Q: What does r2SCAN+rVV10 give for the (0001) face of KSmS₂ (R3̄m, rhombohedral) (half a layer of K termination above S, from the bulk band edges) (remark: 4f levels left out)?
A: The surface ionization energy is 2.33 eV.

Q: What does r2SCAN+rVV10 give for the (0001) face of Bi₂GeTe₄ (R3̄m, rhombohedral)?
A: The surface ionization energy is 5.40 eV.

Q: What does HSE06 give for the (102) face of Ba₂Si₃O₈ (P2₁/c, monoclinic) (Ba termination above O and O, from the bulk band edges)?
A: The surface ionization energy is 5.09 eV.

Q: What does r2SCAN give for the (11-20) surface of SrSn2Te3 (P-3m1) (6.8 Å film)?
A: The surface ionization energy is 4.13 eV.